Simulation summary

| Formula | Space group | Case | Method | Remark | Result |
|---|---|---|---|---|---|
| SrZr(PO4)2(011) surface | P-1 | top layer O (out of 3 O), then 2 O (out of 3 O) and O | DFT (r2SCAN) | - | surface energy 0.65 J/m2 |
| PdGeTe3 | C2/m | - | r²SCAN+rVV10 | - | shear modulus 13.6 GPa; Young's modulus 34.4 GPa; Poisson ratio 0.27; density 6.18 g/cm³; hydrostatic bulk modulus 21.2 GPa; universal anisotropy index 2.5 |
| Zr10IrSb5 | I422 | - | DFT (r2SCAN) | - | electrons per atom (filled shells, Zr 4d) 3.2; band centre from the Fermi level (filled shells, Zr 4d) -1.84 eV; electrons per atom (filled shells, Ir 5d) 7.9; band centre from the Fermi level (filled shells, Ir 5d) -3.10 eV; electrons per atom (filled shells, Sb 5s) 1.4; band centre from the Fermi level (filled shells, Sb 5s) -10.36 eV |
| AgMgAlF6 | P-31c | p-type carriers | HSE06 + spin-orbit coupling | The holes are so heavy that they may hop rather than move in bands, which the calculation assumes | Seebeck coefficient at 900 K (doping 1e+18 per cm³) 873 μV/K; Seebeck coefficient at 900 K (doping 1e+19 per cm³) 674 μV/K; Seebeck coefficient at 900 K (doping 1e+20 per cm³) 476 μV/K; Seebeck coefficient at 900 K (doping 1e+21 per cm³) 276 μV/K |
| AmSiBO5 | P31 | - | DFT (r2SCAN) | - | hole mass (along c) 22 m_e |
| FeRhCo2(100) surface | I-4m2 | 5.4 Å film | r²SCAN+rVV10 | - | computed band gap 0.00 eV |
| Be2Si2C3 | I-4m2 | carriers: electrons | PBEsol, with HSE06's band energies | - | electron mobility from full matrix elements, along the best axis 1900 cm²/(V s); electron mobility in the basal plane, where the crystal is tetragonal, trigonal or hexagonal 1600 cm²/(V s); electron mobility along c 1900 cm²/(V s); weighted electron mobility, the mobility times the density-of-states mass to the power 3/2 630 cm²/(V s); momentum relaxation time of electrons 290 fs; size of the Seebeck coefficient with 10¹⁸ electrons per cm³, by that model 360 μV/K |
| Rb4CeAc3O8 | R-3m | - | r²SCAN+U shifted to the HSE06 gap | - | computed onset above band gap 1.69 eV; onset of direct absorption at 10 per μm 5.68 eV; direct absorption at 589 nm 0.00 per μm; efficiency of an ideal solar cell 0.5 μm thick by direct absorption 2.7 % |
| Y4Al4O11 | P1 | - | DFT (r2SCAN) | signs depend on the cell's orientation | electrons' part of the Pockels coefficient (r33) 0.53 pm/V; electrons' part of the Pockels coefficient (r23) -0.76 pm/V; electrons' part of the Pockels coefficient (r11) 0.33 pm/V; electrons' part of the Pockels coefficient (r61) -0.61 pm/V; electrons' part of the Pockels coefficient (r13) -0.04 pm/V; electrons' part of the Pockels coefficient (r51) -0.06 pm/V |
| baddeleyite (ZrO2) | - | Nb_Zr-Vac_Zr associate | hybrid DFT (HSE06) | the host may rearrange around Nb_Zr–v_Zr(+1); the host may rearrange around Nb_Zr–v_Zr(0) | transition level above valence band (+1/0) 1.60 eV; transition level below conduction band (+1/0) 3.61 eV |
| Sr2Pd4P3 | I-4m2 | - | DFT (r2SCAN) | - | resistivity times mean free path along worst axis 61.2 ×10⁻¹⁶ Ω m² |
| Sr6CuAg2 | C2/m | - | DFT (r2SCAN) | - | interband ε2 (0.5 eV) 62; interband ε2 (0.75 eV) 46; interband ε2 (1 eV) 33; interband ε2 (1.25 eV) 20; interband ε2 (1.5 eV) 14; interband ε2 (2 eV) 5.4 |
| NaScSeS | R3m | - | DFT (r2SCAN) | - | distance to the next valence band 0.00 eV |
| Ta4AuC2P | P-6m2 | - | DFT (r2SCAN) | - | colour CIELAB (L*) 78; colour CIELAB (a*) -1; colour CIELAB (b*) 7; colour CIELAB (C*) 7 |
| FeV(PO4)2F2 | P-1 | - | r²SCAN+U shifted to the HSE06 gap | - | refractive index at long wavelengths 2.12; electronic permittivity 4.51; refractive index at 589 nm 2.38; birefringence at long wavelengths 0.403; birefringence at 589 nm 0.660; onset of direct absorption at 1 per μm 2.58 eV |
| TiFeP | Pnma | dilute Al impurity | DFT (r2SCAN) | it replaces P | heat of solution at saturation 0.62 eV; change of volume 5.9 Å³ per solute atom |
| SrCu2GeSe4 | Ama2 | F on Se's site, site 4b at 0.25 0.05 0.25, in the growth that favours it most | r²SCAN with HSE06 band edges | - | formation energy with Fermi level in mid gap 2.17 eV |
| Zr2N2O | I4/mmm | - | HSE06+BSE | - | binding energy of the lowest direct exciton 0.292 eV; energy of the lowest bright exciton 2.773 eV; refractive index at 589 nm with excitons 2.558 |
| TaW2N5 | P31m | - | DFT (r2SCAN) | - | computed band gap 1.07 eV |
| ZrGeO4 | I41/a | - | DFT (r2SCAN) | - | lowest optical phonon at the zone centre (negative if imaginary) 169.2 cm⁻¹; mean lattice thermal conductivity at 300 K 13.30 W/(m K); lattice thermal conductivity across the c axis at 300 K 15.23 W/(m K); lattice thermal conductivity along the c axis at 300 K 9.435 W/(m K); mean lattice thermal conductivity at 300 K with a single isotope of each element 13.60 W/(m K) |
| Ba2PdPtH8 | C2/m | - | hybrid DFT (HSE06) | - | computed band gap 2.97 eV |
| VFe4Pd5 | P4/mmm | - | DFT (r2SCAN) | - | largest spin moment within a sphere 3.26 μB |
| Sr6P2NS | P21/c | - | hybrid DFT (HSE06) | - | computed band gap 0.00 eV |
| C26H6F4N4S4 | P-1 | - | r²SCAN+rVV10 | - | electron mass (along a) 0.59 m_e; electron mass (at 14° from [011]) 12 m_e |
| FeRhO2(SO4) | C222 | - | r²SCAN+U+rVV10 | - | volume 13.9 Å³/atom |
| Ba2GeP2 | P21/c | point defect H_i | DD-RSH-CAM | further charges may be stable | transition level above valence band (+1/-1) 0.79 eV; transition level below conduction band (+1/-1) 0.23 eV |
| ordered KMgAs0.5P0.5 | P4mm | point defect Co_Mg, in the growth that favours it most | r²SCAN+rVV10 with HSE06 band edges | - | formation energy with Fermi level in mid gap 1.11 eV |
| CaGaAlSe4 | P4/nbm | - | r²SCAN+rVV10 | - | mean electron mass 0.37 m_e |
| Ba(BF4)(PF6) | P-62m | - | hybrid DFT (HSE06) | - | computed least direct gap 10.01 eV; computed band gap with spin-orbit coupling 10.00 eV |
| wurtz-stannite AgCd2GaSe4 | Pmn21 | electrons | r²SCAN + spin-orbit coupling | - | Seebeck coefficient at 300 K (doping 1e+18 per cm³) -209 μV/K; Seebeck coefficient at 300 K (doping 1e+19 per cm³) -70 μV/K |
| stannite Cu2ZnGeS4 | - | - | Boltzmann equation in r²SCAN | - | ratio of the best direction's lattice thermal conductivity to the worst's at 300 K by the Boltzmann equation in r2SCAN 1.15; lattice thermal conductivity in its worst direction at 300 K by the Boltzmann equation in r2SCAN 8.49 W/(m K); mean width of the phonons, as a share of their frequency, in r2SCAN at 300 K 2.4 %; mean lattice thermal conductivity at 300 K by the Boltzmann equation in r2SCAN 9.33 W/(m K) |
| melilite-type Ba2MgSi2O7 | - | point defect Vac_O, site 4e at 0.36 0.86 0.75 | r²SCAN with HSE06 band edges | further charges may be stable | emission width at 300 K (hole capture at charge 0) 0.75 eV |